{"compound": "Ca2Ni6P5", "space_group": "I4/mmm", "method": "r2SCAN meta-GGA", "volume of the unit cell [Å³]": 350.7, "number of atoms in the cell": 26}
{"compound": "ScSe2", "space_group": "C2/m", "method": "r2SCAN+rVV10", "volume of the unit cell (12 atoms) [Å³]": 287.0, "volume per atom [Å³]": 23.92}
{"compound": "ordered Ca0.5Sr0.5S0.5Te0.5", "space_group": "R3m", "method": "rSCAN", "volume of the unit cell (hexagonal axes) [Å³]": 358.6, "number of atoms in the cell": 12}
{"compound": "alpha-cristobalite silicon dioxide", "space_group": "P41212", "method": "Vashishta (force field)", "volume of the unit cell [Å³]": 162.5, "number of atoms in the cell": 12}
{"compound": "Ni2AgPt4", "space_group": "Imm2", "method": "r2SCAN meta-GGA", "volume of the unit cell (14 atoms) [Å³]": 203.0}
{"compound": "CsBeSbAs", "space_group": "I4/mmm", "method": "DFT (PBE)", "volume of the unit cell (16 atoms) [Å³]": 477.9}
{"compound": "Sr2NbMoO6", "space_group": "C2/m", "method": "r2SCAN+U", "volume of the unit cell [Å³]": 262.4, "number of atoms in the cell": 20}
{"compound": "scheelite-type RbTcO4", "space_group": "I41/a", "method": "SevenNet-0 (machine-learned potential)", "volume of the unit cell (Z = 4) [Å³]": 480.5}
{"compound": "ZrSiC2", "space_group": "P63mc", "method": "DFT (PBEsol)", "volume of the unit cell [Å³]": 105.6, "number of atoms in the cell": 8}
{"compound": "In2HfO5", "space_group": "P-1", "method": "r2SCAN meta-GGA", "volume of the unit cell [Å³]": 810.9, "number of formula units Z": 8}
{"compound": "Bi2InS4Cl", "space_group": "C2/m", "method": "r2SCAN+rVV10", "volume of the unit cell [Å³]": 371.4, "number of formula units Z": 2, "volume per atom [Å³]": 23.21}
{"compound": "ordered Ga0.5Al0.5As0.5Sb0.5", "space_group": "R3m", "method": "DFT-LDA", "volume of the unit cell (hexagonal axes, 12 atoms) [Å³]": 300.9}
{"compound": "SnPbPBr", "space_group": "P2/m", "method": "DFT (PBEsol)", "volume of the unit cell [Å³]": 218.9, "number of formula units Z": 2, "volume per atom [Å³]": 27.36}
{"compound": "KCdSbCl6", "space_group": "P312", "method": "r2SCAN+rVV10", "volume of the unit cell (Z = 1) [Å³]": 267.7}
{"compound": "ZnSnSeTe", "space_group": "R3m", "method": "DFT (PBEsol)", "volume of the unit cell (hexagonal axes) [Å³]": 291.9, "number of formula units Z": 3}
{"compound": "Cu2GaGe", "space_group": "Cmcm", "method": "r2SCAN meta-GGA", "volume of the unit cell (64 atoms) [Å³]": 997.1}
{"compound": "Nb4Mo2SiGe3", "space_group": "Amm2", "method": "r2SCAN meta-GGA", "volume of the unit cell (20 atoms) [Å³]": 320.0}
{"compound": "LuGaO3", "space_group": "P63cm", "method": "r2SCAN meta-GGA", "volume of the unit cell [Å³]": 354.0, "number of atoms in the cell": 30, "volume per atom [Å³]": 11.80}
{"compound": "GeSn3O8", "space_group": "C2/m", "method": "r2SCAN meta-GGA", "volume of the unit cell [Å³]": 272.4, "number of formula units Z": 2}
{"compound": "cubic PZO", "method": "PET-OMat-S (machine-learned potential)", "volume of the unit cell [Å³]": 73.38, "number of atoms in the cell": 5}
{"compound": "BiScO3", "space_group": "R3c", "method": "HSE06 hybrid DFT", "volume of the unit cell (hexagonal axes, 30 atoms) [Å³]": 418.1}
{"compound": "Hg3ZnSe2Te2", "space_group": "R3m", "method": "DFT-LDA", "volume of the unit cell (hexagonal axes, 24 atoms) [Å³]": 704.3, "volume per atom [Å³]": 29.35}
{"compound": "Cd3IrO6", "space_group": "P-31c", "method": "r2SCAN meta-GGA", "volume of the unit cell (Z = 2) [Å³]": 268.4}
{"compound": "Cu4ZnAl", "space_group": "C2/m", "method": "r2SCAN+D3(BJ)", "volume of the unit cell (Z = 2) [Å³]": 143.3}
{"compound": "TaZrC2", "space_group": "P4/mmm", "method": "MACE-MPA-0 (machine-learned potential)", "volume of the unit cell [Å³]": 48.20, "number of atoms in the cell": 4}
{"compound": "BaSi (barium monosilicide)", "space_group": "Imma", "method": "PET-OMat-S (machine-learned potential)", "volume of the unit cell (8 atoms) [Å³]": 239.2, "volume per atom [Å³]": 29.90}
{"compound": "LuBiCl6", "space_group": "P-6", "method": "r2SCAN+rVV10", "volume of the unit cell [Å³]": 192.6, "number of atoms in the cell": 8, "volume per atom [Å³]": 24.08}
{"compound": "AlBAs2", "space_group": "Amm2", "method": "rVV10", "volume of the unit cell [Å³]": 551.9, "number of atoms in the cell": 24, "volume per atom [Å³]": 22.99}
{"compound": "FeNi5", "space_group": "P-3m1", "method": "SevenNet-l3i5 (machine-learned potential)", "volume of the unit cell [Å³]": 65.70, "number of atoms in the cell": 6}
{"compound": "YAgCr2O8", "space_group": "I-4", "method": "r2SCAN meta-GGA", "volume of the unit cell (Z = 2) [Å³]": 288.0}
{"compound": "ceria (CeO2)", "space_group": "Fm-3m", "method": "DFT (PBEsol)", "volume of the unit cell [Å³]": 157.6, "number of formula units Z": 4, "volume per atom [Å³]": 13.13}
{"compound": "GaP (gallium(III) phosphide)", "space_group": "R-3m", "method": "SevenNet-l3i5 (machine-learned potential)", "volume of the unit cell (hexagonal axes) [Å³]": 251.5, "number of atoms in the cell": 12}